DFT results

| compound | space group | case | method | result |
|---|---|---|---|---|
| triclinic InAu2AsS4 | P1 | - | PET-OMat-S+D3(BJ) (machine-learned potential) | formation energy -0.18 eV per atom |
| rhombohedral TlAsSe2 | R3m | - | r2SCAN+SOC | hole conductivity effective mass (directional harmonic mean) 0.550 m0 |
| rhombohedral AgP2BiSe6 | R-3 | nanosheet, 2 layers | r2SCAN+rVV10 | cleavage energy E_cl 0.28 J m-2 |
| triclinic Cu3AuF8 | P-1 | - | r²SCAN | C11 55.1 GPa; C12 37.3 GPa; C13 18.0 GPa; C22 108 GPa; C23 17.8 GPa; C33 19.3 GPa |
| PdAu6Al2 | C2/m | - | r²SCAN | mean interband ε″ (800–2500 nm) 40 |
| cubic ScCu4Au | F-43m | - | r²SCAN | 400–700 nm absorption cross section per volume of a sphere in water in the small-particle limit 17 μm²/μm³; 700–1350 nm absorption cross section per volume of a sphere in water in the small-particle limit 7.8 μm²/μm³ |
| triclinic AuSCl | P-1 | - | r2SCAN+D3(BJ) | formation energy -0.30 eV per atom |
| tetragonal Hf2CrNi | P4/mmm | - | r²SCAN | plasma energy ħω_p 4.56 eV; square root of the mean-square Fermi velocity 3.96 ×10⁵ m/s; ρλ 10.0 ×10⁻¹⁶ Ω m²; minimum plasma energy ħω_p 4.56 eV; maximum plasma frequency 4.57 eV; resistivity–mean free path product along the best axis 9.96 ×10⁻¹⁶ Ω m² |